Computed values

## ScTlS2O8 (P-3m1)
BLYP results
unit cell volume (12 atoms): 204.3 Å³
volume per atom: 17.03 Å³

## tetragonal HfSc2Cu (P4/mmm)
PET-OMat-S (machine-learned potential) results
unit-cell volume (4 atoms): 80.64 Å³
volume per atom: 20.16 Å³

## SnGe (I-4m2)
DFT (r2SCAN) results
unit-cell volume: 346.3 Å³
number of formula units Z: 6

## Si3Ge2 (R-3m)
rVV10 results
conventional cell volume (hexagonal axes): 268.5 Å³
number of formula units Z: 3

## hexagonal ScMo2B6 (P6/mmm)
DFT (r2SCAN) results
conventional cell volume (9 atoms): 80.53 Å³

## SnMoO5 (Amm2)
PET-OMAD-S (machine-learned potential) results
cell volume V: 195.1 Å³
number of atoms in the cell: 14

## trigonal WTaS3Se (P3m1)
rVV10 results
volume of the conventional unit cell (Z = 2): 240.2 Å³

## SrMg2Al2 (I4/mmm)
PET-MAD-S 1.6 (machine-learned potential) results
unit cell volume: 256.5 Å³
number of atoms in the cell: 10

## W3Ru2Ni (P4/mmm)
PET-OMat-S (machine-learned potential) results
unit cell volume: 86.95 Å³
number of atoms in the cell: 6

## Cu3TaAs2I2 (Cmm2)
DFT (r2SCAN) results
conventional cell volume: 408.4 Å³
number of atoms in the cell: 16

## CeNI (P4/nmm)
MACE-MPA-0+D3(BJ) (machine-learned potential) results
volume of the unit cell (6 atoms): 144.8 Å³

## Pt2SnSiS2 (P21)
AM05 results
cell volume V: 211.9 Å³
number of atoms in the cell: 12